DFT results

formula  space group  method  result
Nb₂Se₈I  I422  GGA-PBE  cell volume V 1246 Å³; number of formula units Z 4
In6P5N  P31m  GFN1-xTB (tight binding)  cell volume V 299.2 Å³; number of atoms in the cell 12; volume per atom 24.94 Å³